Simulation summary

Cr2GaC (P63/mmc) by HSEsol => Cr spin moment 2.15 μB